Simulation summary

| Formula | Space group | Case | Theory | Remark | Result |
|---|---|---|---|---|---|
| Zn2GaSn | I-42d | - | r2SCAN | elastically unstable | density 6.55 g/cm³ |
| FeCoAl2 | Pmma | - | r2SCAN | - | density of states at the Fermi level 0.47 per eV per atom |
| Ti3RuPd4(110) surface | P4/mmm | slab thickness = 6.7 Å | PBEsol | - | specific surface energy 1.96 J m-2 |
| ordered Hf0.5Zr0.5Mo2 | F-43m | - | r2SCAN | - | logarithmic moment ω_log of the Eliashberg spectral function at the r2SCAN level 18.7 meV; λ⟨ω²⟩ (r2SCAN) 126 meV² |
| CuAu3Ge | P2_1/m | - | r2SCAN | - | minimum Au–Ge interatomic distance 2.67 Å; minimum Cu–Au interatomic distance 2.68 Å |
| Sr2AgIn5 | Cmcm | - | r2SCAN | - | density of states at the Fermi level 0.39 per eV per atom |
| Y2Ru2Sn | Immm | - | r2SCAN | - | occupation n_4d per Y atom 2.0; occupied Y 4d band centre relative to E_F -2.08 eV; occupation n_4d per Ru atom 7.5; occupied Ru 4d band centre relative to E_F -2.12 eV; occupation n_5s per Sn atom 1.3; occupied Sn 5s band centre relative to E_F -8.11 eV |
| NbO(AsO4) | Pnma | - | r2SCAN | - | Pugh's ratio B/G 2.86; compressional wave velocity 6.78 km/s; transverse acoustic velocity 3.31 km/s; average elastic wave velocity v_m 3.72 km/s; Debye temperature θ_D 441 K; minimum lattice thermal conductivity 1.2 W/(m·K) |